Calculated properties

Q: What does r2SCAN give for cubic Cs₄Ag₃SrF₁₂ (Im3̄m)?
A: The saturation magnetization is 0.095 T and the spin polarization P at the Fermi energy is -88 %.

Q: What does r²SCAN+rVV10 give for rhombohedral K₄Ce₃BiSe₈ (R3̄m)?
A: The saturation magnetization is 0.024 T.

Task: estimate the r2SCAN result for tetragonal YMnCuSi₂ (I4̄m2).
Answer: saturation magnetization 0.50 T and spin polarization P at the Fermi energy -38 %

Q: What does r²SCAN+U give for monoclinic TlCuAlF₆ (C2)?
A: The saturation magnetization is 0.084 T.

Q: What does r²SCAN+rVV10 give for trigonal KEu₂Cl₆ (P3̄1m)?
A: The saturation magnetization is 0.53 T and the spin polarization P at the Fermi energy is 100 %.

Task: estimate the r²SCAN+rVV10 result for rhombohedral Sr₂CuGa (R3m).
Answer: saturation magnetization 0.022 T and spin polarization P at the Fermi energy 39 %

Q: What does r²SCAN+rVV10 give for tetragonal cesium tetrachlorochromate(II) (I4/mmm)?
A: The saturation magnetization is 0.22 T and the spin polarization P at the Fermi energy is 100 %.

Task: estimate the r²SCAN+U result for orthorhombic Ce₃PuO₈ (Cmmm).
Answer: saturation magnetization 0.29 T

Q: What does r2SCAN give for monoclinic Pu₅S₆ (C2/m)?
A: The saturation magnetization is 1.19 T and the spin polarization P at the Fermi energy is 81 %.

Task: estimate the r²SCAN+U result for trigonal Ba₃PbFe₂O₉ (P3̄m1).
Answer: saturation magnetization 0.46 T and spin polarization P at the Fermi energy 95 %

Task: estimate the r²SCAN+U+rVV10 result for orthorhombic Tl₂AgCuBr₅ (Cmc2₁).
Answer: saturation magnetization 0.021 T and spin polarization P at the Fermi energy -18 %

Q: What does r2SCAN give for Nb3Fe8Pt (R3m)?
A: The saturation magnetization is 1.24 T and the spin polarization P at the Fermi energy is -2 %.

Q: What does r2SCAN give for monoclinic ytterbium selenite fluoride (P2₁/c)?
A: The saturation magnetization is 0.15 T.

Q: What does r2SCAN give for Fe5Rh2Pt (I4/mmm)?
A: The saturation magnetization is 2.00 T and the spin polarization P at the Fermi energy is -63 %.

Task: estimate the r2SCAN result for rhombohedral YFe₂Ni (R3̄m).
Answer: saturation magnetization 0.97 T and spin polarization P at the Fermi energy -45 %